Calculations on HoIr2B2 in Fddd, No. 70 with DFT (PBE) yield a unit cell volume (40 atoms) of 585.6 Å³. Calculations on AlB2N3 in Cm, No. 8 with rev-vdW-DF2 yield a unit-cell volume of 107.7 Å³ and a number of formula units Z of 2. Calculations on AuIn2 in Fm-3m with PET-OMAD-S (machine-learned potential) yield a cell volume V of 279.6 Å³ and a number of formula units Z of 4. With vdW-DF3-opt2, we obtain for orthopyroxene manganese metagermanate a volume of the conventional unit cell (Z = 16) of 980.0 Å³ and a volume per atom of 12.25 Å³. With PET-OMat-S (machine-learned potential), we obtain for Sr3Mn2NiO9 in P-3m1, No. 164 a volume of the conventional unit cell of 179.0 Å³ and a number of formula units Z of 1. Calculations on CaV2O6 (calcium metavanadate) in C2/m, No. 12 with DFT (PBE) yield a unit cell volume (18 atoms) of 282.2 Å³ and a volume per atom of 15.68 Å³. Calculations on ReSTe in P-1, No. 2 with PET-MAD-S 1.6+D3(BJ) (machine-learned potential) yield a cell volume V (Z = 4) of 261.2 Å³ and a volume per atom of 21.76 Å³. With DFT (r2SCAN), we obtain for SnPb2TeO4Br2 in Amm2, No. 38 a cell volume V (Z = 2) of 407.2 Å³ and a volume per atom of 20.36 Å³. Calculations on SrC2 (strontium dicarbide) in P42/mnm, No. 136 with optB88-vdW yield a conventional cell volume of 123.4 Å³ and a number of atoms in the cell of 6. With r2SCAN+U, we obtain for Sr3Ca5Mn8O24 in P4/mmm, No. 123 a volume of the conventional unit cell of 423.2 Å³ and a number of formula units Z of 1. With PET-OMAD-S (machine-learned potential), we obtain for LaRu2In2C in P4/mmm, No. 123 a cell volume of 107.2 Å³ and a number of formula units Z of 1. With optB88-vdW, we obtain for Ta3W3N4 in P4mm, No. 99 a volume of the unit cell of 118.2 Å³ and a number of atoms in the cell of 10. With DFT (PBE), we obtain for Cs2Pd2CrS4 in Cmcm a cell volume V of 1014 Å³ and a number of atoms in the cell of 36. Calculations on AlFe2Co3 in P-3m1, No. 164 with EAM (force field) yield a unit cell volume of 71.15 Å³, a number of atoms in the cell of 6 and a volume per atom of 11.86 Å³. Calculations on Li2HgSnS2Te2 in C2, No. 5 with DFT (r2SCAN) yield a unit cell volume of 442.4 Å³ and a number of formula units Z of 2. Calculations on Sb5Al2P2As5 in R3m, No. 160 with DFT (LDA) yield a cell volume V (hexagonal axes) of 1179 Å³, a number of formula units Z of 3 and a volume per atom of 28.07 Å³. Calculations on Mg2Be3SSe4 in R3m, No. 160 with hybrid DFT (HSE06) yield a conventional cell volume (hexagonal axes, 30 atoms) of 594.8 Å³. With DFT (PBEsol), we obtain for CaMoN2 in P63/mmc, No. 194 a unit cell volume of 87.97 Å³, a number of atoms in the cell of 8 and a volume per atom of 11.00 Å³. Calculations on Ni5InTe in P4/mmm with hybrid DFT (HSE06) yield a unit cell volume (7 atoms) of 97.40 Å³. Calculations on C15 SrPd2 with DFT (PBEsol) yield a unit-cell volume (24 atoms) of 471.1 Å³. Calculations on CsSnF3 (cesium tin fluoride) in R3m, No. 160 with r2SCAN+rVV10 yield a cell volume (hexagonal axes) of 327.8 Å³ and a number of formula units Z of 3. With DFT (r2SCAN), we obtain for GeSnO4 in P312, No. 149 a conventional cell volume of 246.8 Å³ and a number of atoms in the cell of 12. With DFT (r2SCAN), we obtain for VTa5C6 in C2/m, No. 12 a unit cell volume (Z = 2) of 260.5 Å³. Calculations on γ-tungsten(VI) oxide with DFT (PBEsol) yield a cell volume (Z = 8) of 440.0 Å³ and a volume per atom of 13.75 Å³. With r2SCAN+D3(BJ), we obtain for Hf2GeSiO8 in I-4 a cell volume V of 239.0 Å³ and a number of atoms in the cell of 24. With SG4, we obtain for Ba4Au in Pm-3m, No. 221 a unit cell volume (Z = 1) of 266.1 Å³ and a volume per atom of 53.22 Å³. With DFT (r2SCAN), we obtain for Rb4CePa3O12 in Im-3m a unit cell volume (40 atoms) of 675.2 Å³. With B3LYP, we obtain for Cu8Al7ZrO16 in R-3m a unit cell volume (hexagonal axes, Z = 3) of 1037 Å³. With r2SCAN+SOC, we obtain for BaPtPb3 in I4mm, No. 107 a unit cell volume (10 atoms) of 298.6 Å³ and a volume per atom of 29.86 Å³. Calculations on Ni7SnP2 in I4/mmm, No. 139 with DFT (r2SCAN) yield a unit cell volume (20 atoms) of 240.4 Å³ and a volume per atom of 12.02 Å³. Calculations on Li2InMnSe4 in P2/m, No. 10 with DFT (r2SCAN) yield a unit-cell volume of 162.4 Å³ and a number of atoms in the cell of 8. Calculations on Zn3Cu2O5 in Immm, No. 71 with SevenNet-l3i5 (machine-learned potential) yield a volume of the conventional unit cell (20 atoms) of 206.7 Å³ and a volume per atom of 10.34 Å³.